Calculated properties

MnSn<sub>2</sub>SbTe<sub>5</sub> (Cmc2<sub>1</sub>, orthorhombic); r2SCAN+rVV10 shifted to the HSE06 gap; refractive index n<sub>a</sub> at 589 nm 3.72; refractive index along the b axis at 589 nm 4.42; refractive index n<sub>c</sub> at 589 nm 4.11
Sr<sub>2</sub>Ta<sub>2</sub>O<sub>7</sub> (Cmcm, orthorhombic), vacant O site (Va<sub>O</sub>), Wyckoff site 8f, x = 0, y = 0.21, z = 0.01, optimal growth conditions for forming this defect; r2SCAN with HSE06 band edges (remark: further charges may be stable; The perfect crystal gains by a distortion that a defect or a carrier set off in another calculation, so it is probably unstable at 0 K, and these numbers are for the undistorted form); defect formation energy of the +2 charge state for E<sub>F</sub> at the valence band edge -6.55 eV; defect formation energy of the +1 charge state for E<sub>F</sub> at the valence band edge -2.72 eV
CuHg<sub>2</sub>GaSe<sub>2</sub>S<sub>2</sub> (Fmm2, orthorhombic), 1:1 superlattice; DFT (r2SCAN); D<sub>calc</sub> 6.609 g/cm^3; mean nearest-neighbour distance 2.407 Å; cell length a 7.969 Å; unit-cell edge length b 8.117 Å; unit-cell edge length c 11.75 Å; average distance from Se to its 4 nearest neighbors 2.548 Å
miassite (Rh<sub>17</sub>S<sub>15</sub>); DFT (r2SCAN); rhodium 4d occupation number per atom 8.1; occupied Rh 4d band center relative to the Fermi level -2.79 eV; sulfur 3p occupation number per atom 4.3; occupied S 3p band center relative to the Fermi level -5.22 eV
BaPtZn<sub>3</sub> (Imma, orthorhombic); DFT (r2SCAN); plasma frequency ω<sub>p</sub> 2.74 eV; Fermi-surface rms average of v<sub>F</sub> 3.21 ×10⁵ m/s; ρ·λ 23.6 ×10⁻¹⁶ Ω m²; minimum plasma energy ħω_p 2.26 eV; ω<sub>p</sub>,max 3.02 eV; electrical resistivity times electron mean free path (ρ·λ) for transport along the best axis 18.5 ×10⁻¹⁶ Ω m²
Cs<sub>2</sub>CrPu<sub>3</sub>O<sub>12</sub> (R-3m, rhombohedral); DFT (r2SCAN); Cr atomic magnetic moment μ(Cr) 2.15 μ_B
Cd<sub>2</sub>HgZnSe<sub>4</sub> (R3m, rhombohedral); DFT (r2SCAN); frequency of the lowest Γ-point optical mode (negative values denote imaginary frequencies) 20.90 1/cm; in-plane (⊥ c) lattice thermal conductivity at 300 K 1.773 W/(m K)
PbMgO<sub>3</sub> (R3c, rhombohedral), calculated at 600 K; DFT (r2SCAN); frequency at 50% cumulative lattice thermal conductivity for 100 nm grains 71 1/cm; frequency at 90% cumulative lattice thermal conductivity for 100 nm grains 256 1/cm
Pd<sub>3</sub>Bi<sub>2</sub>S<sub>2</sub> (I2<sub>1</sub>3, cubic), (110)-oriented surface, outermost layer Pd, subsurface S; DFT (r2SCAN); E<sub>vac</sub> − E<sub>F</sub> 4.61 eV
FeS (P6<sub>3</sub>/mmc, hexagonal); PBEsol+DMFT; maximum long-time d-shell magnetic moment in the paramagnetic phase 0.671 μ_B; maximum instantaneous local moment of a d shell 1.818 μ_B; QP mass enhancement 1.804
Pb3CuGe5O14 (C2/c); hybrid DFT (HSE06); largest unsigned sphere-projected magnetic moment among copper sites 0.75 μ_B
MgCd3SeTe3 (Amm2); hybrid DFT (HSE06); calculated minimum direct energy gap 1.564 eV; hole conductivity effective mass (directional harmonic mean) 0.306 m0
zeta-Nb<sub>2</sub>O<sub>5</sub>, p-type transport; HSE06 + spin-orbit coupling; maximum power factor per unit relaxation time (PF/τ) at 300 K 8.4 ×10¹⁰ W/(m K² s); maximum power factor per unit relaxation time (PF/τ) at 600 K 18 ×10¹⁰ W/(m K² s); maximum power factor per unit relaxation time (PF/τ) at 900 K 27 ×10¹⁰ W/(m K² s)
Ca<sub>2</sub>Pd<sub>3</sub>Au<sub>4</sub> (Fmmm, orthorhombic); DFT (r2SCAN); resistivity–mean free path product along the worst axis 21.4 ×10⁻¹⁶ Ω m²
MoO2I2 (C2/c); SCAN+rVV10; calculated band-gap energy 0.00 eV
CeHfV<sub>2</sub>O<sub>6</sub> (P1, triclinic); r2SCAN+U; mean atomic volume 12.2 Å³ per atom